Simulation summary

GW (G0W0 from PBEsol) run on B₂NP [P-4m2] finished: calculated minimum vertical band gap = 1.327 eV
HSE06@PBE run on Cd₃Hg₃Be₅ZnS₁₂ [P31m], -3% isotropic strain within the (0001) plane finished: calculated minimum vertical band gap = 1.510 eV
GW (G0W0 from PBE) run on rock-salt barium monotelluride, [001] axis strained by +1.5%, remaining dimensions unchanged finished: calculated minimum vertical band gap = 2.884 eV
GGA-PBE run on ordered Ga₀.₅Al₀.₅N [R3m] finished: calculated minimum vertical band gap = 2.717 eV